With r²SCAN, we obtain for tetragonal ScMgHf2N (P4/mmm) a minimum hafnium–nitrogen bond distance d_min of 2.22 Å, a minimum scandium–nitrogen bond distance d_min of 2.25 Å and a minimum scandium–magnesium bond distance d_min of 3.14 Å.
With r²SCAN, we obtain for the (10-11) surface of Zr2Ni3Si (P63/mmc) (no spin) an E_surf of 2.16 J/m².
With r²SCAN+SOC, we obtain for tetragonal TiCoPdSn (I-4m2) a spin-only saturation magnetization μ₀M_s of 0.22 T.
Calculations on the (100) surface of Al2PAs (Pmn21) (5.9 Å film) with r²SCAN yield an E_surf of 0.91 J/m².
Calculations on brannerite-type MgV2O6 (C2/m) (temperature: 300) with HSE yield a c-axis lattice thermal conductivity at 300 K from the Boltzmann transport equation with HSE06 of 2.34 W/(m·K).
Calculations on ZnAl2Te4(100) covered by WN(10-10) with r²SCAN+rVV10 with HSE06 band edges (remark: this method failed a lab check: a barrier's change between two metals on one substrate) yield a ΦBn of 0.65 eV and a ΦBp of 1.54 eV.
With r²SCAN, we obtain for Ba3Ta6Si4O26 (P-62m) a mean Bader charge on barium atoms of 1.67 e, a mean Bader charge on tantalum atoms of 3.09 e, a mean Bader charge on silicon atoms of 3.34 e and a mean Bader charge on oxygen atoms of -1.42 e.
Calculations on Mg2NiCr3S8 (R-3m) with r²SCAN yield a mean vibrational frequency of 247 cm⁻¹, a Debye temperature θD from the average phonon frequency of 474 K, a largest phonon DOS gap of 10 cm⁻¹, a zero-point energy (ZPE) of 46.0 meV per atom and a cv at 298 K of 0.590 kJ/(kg K).
With HSE, we obtain for monoclinic V3MnO8 (Cm) a highest spin moment of any atom of 3.471 μ_B.
With r²SCAN+rVV10, we obtain for CsCdCmTe3 (Cmcm) an energy above the hull (EAH) of 0.0 meV per atom, an E_coh of 3.55 eV per atom, a volumetric mass density of 6.43 g/cm3, a total magnetic moment of 0.00 μB per formula unit and a formation enthalpy with spin-orbit coupling of -1.238 eV per atom.
With r²SCAN+rVV10, we obtain for C13H16Cl2N4O4S (P-1) a ⟨V_Bader⟩(C) of 8.4 Å3, a ⟨V_Bader⟩(H) of 6.2 Å3, a ⟨V_Bader⟩(O) of 16.2 Å3, a ⟨V_Bader⟩(N) of 12.5 Å3, a ⟨V_Bader⟩(S) of 4.3 Å3 and a ⟨V_Bader⟩(Cl) of 30.7 Å3.
Calculations on tetragonal Mg3Pt2Ag (P4/mmm) with r²SCAN yield a plasma energy of 6.63 eV, a √⟨v_F²⟩ of 10.4 ×10⁵ m/s, a resistivity–mean free path product (ρλ) of 12.3 ×10⁻¹⁶ Ω m², a plasma frequency along the direction where it is lowest of 6.20 eV, a largest intraband plasma frequency of 7.42 eV and a resistivity–mean free path product along the best axis of 10.5 ×10⁻¹⁶ Ω m².